Calculated properties

Ca6MgAl2 (Immm) by r²SCAN => total magnetic moment per atom 0.00 μB per atom
NaAcPb2Se4 (I4/mmm) by r²SCAN => minimum optical phonon frequency ω_min at the Γ point (imaginary modes negative) 20.53 cm^-1
Al1 N1 Sc4 Sn1 (Cmcm) by r²SCAN => real permittivity ε′ at 633 nm 2.3, imaginary part of the relative permittivity at 633 nm 14
B substituting for Si at the Si(001)/SiO2 interface (dimer-containing model), 0.42×10¹⁴ per cm² by r²SCAN (remark: an idealized interface; this method failed its lab check) => interface segregation energy E_seg with respect to bulk Si -0.24 eV
Ca1 La1 Pt1 Rh1 (Amm2) by r²SCAN => unscreened intraband plasma energy 1.67 eV, lowest of the three principal unscreened plasma energies 1.20 eV, lowest-energy plasmon 10.96 eV, solar absorptance of an opaque sample 45 %, daylight transmittance of a 10 nm film 22 %, width of the hyperbolic region 0.00 eV
Cr1 O4 Rh1 (Cmmm) by HSE06 => highest Cr on-site moment magnitude within atom-centered spheres 1.95 μ_B, highest Rh on-site moment magnitude within atom-centered spheres 0.51 μ_B, highest O on-site moment magnitude within atom-centered spheres 0.20 μ_B
Hf6Co4Cu5Au (Amm2), at 8 GPa by r²SCAN+SOC => calculated bandgap 0.00 eV
beta-tellurium monoiodide by r²SCAN+rVV10 => formation energy relative to the convex hull 0.0 meV/atom, energy of cohesion 2.07 eV/atom, D_calc 5.46 g cm⁻³, spin-orbit-corrected formation energy per atom -0.085 eV/atom [experiment: density 5.56 g/cm³ (β, single crystal, X-ray density, X-ray diffraction); TeI (α, P-1): formation enthalpy -7.91 kJ/mol, or -0.041 eV/atom (298.15 K, e.m.f.)]